| compound | space group | case | method | result |
|---|---|---|---|---|
| Bi$_{8}$TiF$_{6}$ | P2$_{1}$/m, #11 | gap: HSE06, wavelength: 193, thickness: 500 | r²SCAN with independent particles and HSE06's gap | spread of the onset of absorption between polarisations 0.31 eV; absorption coefficient at 193 nm 94.19 per μm; limiting solar efficiency of a film 500 nm thick 21.8 %; electronic permittivity by independent particles 11.41 |
| HgIn$_{4}$P$_{4}$S | Cm, #8 | - | r²SCAN+rVV10 with independent particles and HSE06's gap | spread of the onset of absorption between polarisations 0.05 eV; electronic permittivity by independent particles 8.88; absorption coefficient at 589 nm 5.95 per μm |